Simulation summary

MgIn2As2Se2S2 (space group P-3m1) by r2SCAN+rVV10 -> bulk modulus 34 GPa
LuNiAl (space group P-62m) by r2SCAN -> bulk modulus 109 GPa
RbVSe₂ (space group Fddd, #70) by r2SCAN+rVV10 -> bulk modulus 19 GPa
MgNiGeO4 (space group Imma) by r2SCAN+U -> bulk modulus 192 GPa
La₅Pt₂O₁₂ (space group C2/m, #12) by r2SCAN -> bulk modulus 137 GPa
Ti3Rh2Ga3 (space group P-62m) by r2SCAN -> bulk modulus 150 GPa
B19 WIr (space group Pmma, #51) by r2SCAN -> bulk modulus 359 GPa
C8H6Br2Cl2CuN4 (space group P21/c) by r2SCAN+rVV10 -> bulk modulus 16 GPa
YRuBO₅ (space group P1̄, #2) by r2SCAN -> bulk modulus 175 GPa
ScTiCu₄In₂ (space group P4/mmm, #123) by r2SCAN -> bulk modulus 120 GPa
La₂ThSi₆CN₁₀ (space group Cmm2, #35) by r2SCAN -> bulk modulus 158 GPa
Sc5Zn4Ga (space group P4/mmm) by r2SCAN -> bulk modulus 83 GPa